{"compound": "Ca₂SrTe₂I₂", "space_group": "R-3m", "method": "r2SCAN", "unit cell volume (hexagonal axes, Z = 3) [Å³]": 809.5}